C$_{9}$H$_{16}$ClCuNO$_{8}$ (P$\bar{1}$) / r2SCAN+rVV10 / Pugh ratio (K/G): 3.21 / longitudinal speed of sound: 4.28 km/s / transverse acoustic velocity: 2.01 km/s / Debye-averaged speed of sound: 2.26 km/s / Debye temperature: 318 K / minimum lattice thermal conductivity: 1.0 W/(m·K)